Computed values

* PtBaGe3 (I4mm, #107): r2SCAN root mean square Fermi speed 0.78 ×10⁶ m/s, coupling weighted logarithmic mean phonon energy 14 meV, coupling weighted root mean square phonon energy 16 meV, lambda times mean square phonon energy 110 meV², phonon energy below which half of lambda lies 16 meV, highest phonon energy 28 meV
* KSb (P21/c, #14): r2SCAN+rVV10 elastic constant (C46) -1.3 GPa
* SrCaSi(001) on a rhombohedral MoS2(0001) substrate: r2SCAN+rVV10 work of separation 0.78 J/m², shortest distance across 2.85 Å, interface dipole -2.20 eV
* Co2Sr3Ge7 (Cmmm, #65): r2SCAN mean Bader basin volume (Sr) 17.6 Å³, mean Bader basin volume (Co) 15.2 Å³, mean Bader basin volume (Ge) 23.1 Å³